Calculated properties

Within DFT-r2SCAN, La2NiCu3Sb4 in P-4m2 is found to have an interband contribution to ε2 at 0.5 eV of 35, an interband contribution to ε2 at 0.75 eV of 31, an interband contribution to ε2 at 1 eV of 22, an interband contribution to ε2 at 1.25 eV of 23, an interband contribution to ε2 at 1.5 eV of 26 and an interband contribution to ε2 at 2 eV of 19.
beta-LaNiSb3 was studied in DFT-r2SCAN, where its interband contribution to ε2 at 0.5 eV equals 65, its interband contribution to ε2 at 0.75 eV equals 54, its interband contribution to ε2 at 1 eV equals 30, its interband contribution to ε2 at 1.25 eV equals 23, its interband contribution to ε2 at 1.5 eV equals 20 and its interband contribution to ε2 at 2 eV equals 16.
Within DFT-r2SCAN, CaPdAuGe2 in I-4m2 is found to have an interband contribution to ε2 at 0.5 eV of 46, an interband contribution to ε2 at 0.75 eV of 27, an interband contribution to ε2 at 1 eV of 13, an interband contribution to ε2 at 1.25 eV of 12, an interband contribution to ε2 at 1.5 eV of 11 and an interband contribution to ε2 at 2 eV of 9.5.
YIrSbO in P4/nmm was studied in DFT-r2SCAN, where its interband contribution to ε2 at 0.5 eV equals 0.26, its interband contribution to ε2 at 0.75 eV equals 1.2, its interband contribution to ε2 at 1 eV equals 7.4, its interband contribution to ε2 at 1.25 eV equals 8.4, its interband contribution to ε2 at 1.5 eV equals 5.7 and its interband contribution to ε2 at 2 eV equals 11.
RuZn3 in Pm-3m was studied in DFT-r2SCAN, where its interband contribution to ε2 at 0.5 eV equals 39, its interband contribution to ε2 at 0.75 eV equals 36, its interband contribution to ε2 at 1 eV equals 24, its interband contribution to ε2 at 1.25 eV equals 16, its interband contribution to ε2 at 1.5 eV equals 9.6 and its interband contribution to ε2 at 2 eV equals 8.0.
NiSc6Se5 in C2/m was studied in DFT-r2SCAN, where its interband contribution to ε2 at 0.5 eV equals 25, its interband contribution to ε2 at 0.75 eV equals 18, its interband contribution to ε2 at 1 eV equals 17, its interband contribution to ε2 at 1.25 eV equals 15, its interband contribution to ε2 at 1.5 eV equals 11 and its interband contribution to ε2 at 2 eV equals 6.3.
Within DFT-r2SCAN, Pd5CuSb in P4/mmm is found to have an interband contribution to ε2 at 3 eV of 11 and an interband contribution to ε2 at 5 eV of 4.7.
Within DFT-r2SCAN, Mg6Pd2Sn in Immm is found to have an interband contribution to ε2 at 3 eV of 7.6 and an interband contribution to ε2 at 5 eV of 3.1.
TlMo6S8 in R-3 was studied in DFT-r2SCAN, where its interband contribution to ε2 at 3 eV equals 14 and its interband contribution to ε2 at 5 eV equals 11.
Within DFT-r2SCAN, LaAgSn in P-6m2 is found to have an interband contribution to ε2 at 0.5 eV of 33, an interband contribution to ε2 at 0.75 eV of 22, an interband contribution to ε2 at 1 eV of 13, an interband contribution to ε2 at 1.25 eV of 14, an interband contribution to ε2 at 1.5 eV of 26 and an interband contribution to ε2 at 2 eV of 16.
Within r²SCAN+rVV10, Sr2Ag4InBi3 in P-4m2 is found to have an interband contribution to ε2 at 3 eV of 15 and an interband contribution to ε2 at 5 eV of 5.2.
Ca2RhIn3 in P63/mmc was studied in DFT-r2SCAN, where its interband contribution to ε2 at 3 eV equals 9.0 and its interband contribution to ε2 at 5 eV equals 6.1.
Sr2Cu3Al6 in P-62m was studied in DFT-r2SCAN, where its interband contribution to ε2 at 0.5 eV equals 53, its interband contribution to ε2 at 0.75 eV equals 76, its interband contribution to ε2 at 1 eV equals 67, its interband contribution to ε2 at 1.25 eV equals 36, its interband contribution to ε2 at 1.5 eV equals 21 and its interband contribution to ε2 at 2 eV equals 17.
Within DFT-r2SCAN, VMn4Al3 in P4/mmm is found to have an interband contribution to ε2 at 0.5 eV of 45, an interband contribution to ε2 at 0.75 eV of 23, an interband contribution to ε2 at 1 eV of 19, an interband contribution to ε2 at 1.25 eV of 22, an interband contribution to ε2 at 1.5 eV of 21 and an interband contribution to ε2 at 2 eV of 18.
BaRhBiAs in P4/nmm was studied in r²SCAN+rVV10, where its interband contribution to ε2 at 3 eV equals 6.9 and its interband contribution to ε2 at 5 eV equals 6.7.
CaScIn4O8 in R3m was studied in DFT-r2SCAN, where its interband contribution to ε2 at 3 eV equals 0.70 and its interband contribution to ε2 at 5 eV equals 0.95.
TaNiIrAl in F-43m was studied in DFT-r2SCAN, where its interband contribution to ε2 at 0.5 eV equals 35, its interband contribution to ε2 at 0.75 eV equals 7.9, its interband contribution to ε2 at 1 eV equals 12, its interband contribution to ε2 at 1.25 eV equals 16, its interband contribution to ε2 at 1.5 eV equals 18 and its interband contribution to ε2 at 2 eV equals 27.
Within r²SCAN+rVV10, HfZrBi4 in I422 is found to have an interband contribution to ε2 at 0.5 eV of 41, an interband contribution to ε2 at 0.75 eV of 40, an interband contribution to ε2 at 1 eV of 33, an interband contribution to ε2 at 1.25 eV of 35, an interband contribution to ε2 at 1.5 eV of 29 and an interband contribution to ε2 at 2 eV of 31.
LiCu6Al6 in Immm was studied in DFT-r2SCAN, where its interband contribution to ε2 at 0.5 eV equals 89, its interband contribution to ε2 at 0.75 eV equals 79, its interband contribution to ε2 at 1 eV equals 58, its interband contribution to ε2 at 1.25 eV equals 46, its interband contribution to ε2 at 1.5 eV equals 31 and its interband contribution to ε2 at 2 eV equals 19.
YZnGa3 in C2 was studied in DFT-r2SCAN, where its interband contribution to ε2 at 3 eV equals 21 and its interband contribution to ε2 at 5 eV equals 7.6.
MnGaGe in P4/nmm was studied in DFT-r2SCAN, where its interband contribution to ε2 at 0.5 eV equals 41, its interband contribution to ε2 at 0.75 eV equals 27, its interband contribution to ε2 at 1 eV equals 21, its interband contribution to ε2 at 1.25 eV equals 28, its interband contribution to ε2 at 1.5 eV equals 34 and its interband contribution to ε2 at 2 eV equals 19.
Within DFT-r2SCAN, Th8Al4H11 in P-42m is found to have an interband contribution to ε2 at 3 eV of 8.1 and an interband contribution to ε2 at 5 eV of 8.3.
Pd2InSn2 in Pmmn was studied in DFT-r2SCAN, where its interband contribution to ε2 at 0.5 eV equals 58, its interband contribution to ε2 at 0.75 eV equals 42, its interband contribution to ε2 at 1 eV equals 37, its interband contribution to ε2 at 1.25 eV equals 36, its interband contribution to ε2 at 1.5 eV equals 30 and its interband contribution to ε2 at 2 eV equals 24.
V3Cu2N in P4132 was studied in DFT-r2SCAN, where its interband contribution to ε2 at 3 eV equals 14 and its interband contribution to ε2 at 5 eV equals 9.7.